Computed values

We ran r2SCAN+rVV10 on Br3GeIRb2 (Cm, No. 8) and found that its conventional cell volume is 523.2 Å³ and its number of formula units Z is 2.

We ran PET-MAD-S 1.6 (machine-learned potential) on Ag5AuHgInMg4 (P2/m, No. 10) and found that its conventional cell volume (12 atoms) is 219.6 Å³.

We ran HSE06 hybrid DFT on Co3NiMn4 (Im-3m) and found that its conventional cell volume is 206.5 Å³ and its number of atoms in the cell is 16.

We ran PET-OMat-S (machine-learned potential) on Cs3KAg2Bi2 (Pm) and found that its conventional cell volume is 354.5 Å³ and its number of formula units Z is 1.

When AgO2Pd (Pmmm, No. 47) is calculated with r2SCAN meta-GGA, the conventional cell volume is 54.51 Å³ and the number of atoms in the cell is 4.

When SeTe7Zn8 (Pmm2, No. 25) is calculated with HISS, the conventional cell volume is 443.7 Å³, the number of formula units Z is 1 and the volume per atom is 27.73 Å³.

We ran r2SCAN meta-GGA on Sr5ZnGa6S15 (Ama2) and found that its conventional cell volume (Z = 4) is 2553 Å³ and its volume per atom is 23.64 Å³.

We ran r2SCAN meta-GGA on CRu4 (Pm-3m, No. 221) and found that its conventional cell volume is 62.80 Å³ and its number of atoms in the cell is 5.

When Ga6Se7 (P21/m, No. 11) is calculated with DFT-LDA, the conventional cell volume is 539.1 Å³ and the number of formula units Z is 2.

When C15 Al2Sc is calculated with HSE06+D3, the conventional cell volume is 412.3 Å³ and the number of atoms in the cell is 24.

We ran r2SCAN+D4 on Cl6N3Nb4Ti2 (C2/m, No. 12) and found that its conventional cell volume (Z = 2) is 497.7 Å³ and its volume per atom is 16.59 Å³.

When Hf2MnRh (P4/mmm, No. 123) is calculated with GGA-PBEsol, the conventional cell volume (Z = 1) is 63.30 Å³.

When PdSn (Pnma) is calculated with PET-MAD-S 1.6 (machine-learned potential), the conventional cell volume (Z = 4) is 156.5 Å³ and the volume per atom is 19.57 Å³.

When CrCs2Pu2S6 (C2/m, No. 12) is calculated with r2SCAN+rVV10, the conventional cell volume (Z = 2) is 639.1 Å³.

We ran HSE06 hybrid DFT on B2 RuSi and found that its conventional cell volume (Z = 1) is 24.42 Å³.

When CsHO4S (P1, No. 1) is calculated with GGA-PBEsol, the conventional cell volume (Z = 1) is 113.6 Å³.

When CaCo2O4 (P2/m, No. 10) is calculated with r2SCAN meta-GGA, the conventional cell volume is 74.06 Å³ and the number of formula units Z is 1.

When AlGaNSb (P-6m2, No. 187) is calculated with revTPSS, the conventional cell volume is 80.70 Å³ and the number of atoms in the cell is 4.

When CdHg2Te4Zn (I-42m, No. 121) is calculated with r2SCAN+rVV10, the conventional cell volume is 526.1 Å³ and the number of formula units Z is 2.

When MoN4Ti4 (I4/m, No. 87) is calculated with PET-OMat-S (machine-learned potential), the conventional cell volume (Z = 2) is 189.4 Å³.

When As2GeTe4 (R-3m, No. 166) is calculated with optB86b-vdW, the conventional cell volume (hexagonal axes, 21 atoms) is 585.5 Å³ and the volume per atom is 27.88 Å³.

When Al5GaIn2S4SeTe3 (Cm, No. 8) is calculated with rVV10, the conventional cell volume is 872.6 Å³, the number of formula units Z is 2 and the volume per atom is 27.27 Å³.

We ran GGA-PBE on C5Sc2Ta3 (C2/m, No. 12) and found that its conventional cell volume (20 atoms) is 230.4 Å³.

We ran r2SCAN meta-GGA on Co3Mo2Ni (P-6m2, No. 187) (remark: doubtful) and found that its conventional cell volume (6 atoms) is 74.93 Å³.

We ran r2SCAN+U on Cu2Mo2Ni3O10 (R-3m, No. 166) and found that its conventional cell volume (hexagonal axes, 51 atoms) is 756.3 Å³.

We ran r2SCAN meta-GGA on CuLaOS (Cmme, No. 67) and found that its conventional cell volume (16 atoms) is 291.5 Å³ and its volume per atom is 18.22 Å³.

When CHf2N2Zr (P-3m1, No. 164) is calculated with MACE-MPA-0 (machine-learned potential), the conventional cell volume (Z = 1) is 72.30 Å³.

When Ti2FeCo2Sb2 (P-4m2) is calculated with r2SCAN meta-GGA, the conventional cell volume is 106.5 Å³ and the number of formula units Z is 1.

We ran SevenNet-l3i5 (machine-learned potential) on GaKS3SeSi (P1, No. 1) and found that its conventional cell volume (7 atoms) is 197.4 Å³.

When Rb2GeClBr3 (Immm) is calculated with PET-OMAD-S (machine-learned potential), the conventional cell volume is 477.5 Å³, the number of atoms in the cell is 14 and the volume per atom is 34.10 Å³.

We ran PBE+D3(BJ) on Se (Pbam, No. 55) and found that its conventional cell volume (4 atoms) is 88.62 Å³.

When h-LuMnO3 (P63cm, No. 185) is calculated with vdW-DF3-opt2, the conventional cell volume is 355.2 Å³ and the number of atoms in the cell is 30.